DFT results

r²SCAN+rVV10 gives Cl₅Mn₂Rb₉Te₄ in I4/mmm, no. 139 a volume of 38.0 Å³/atom.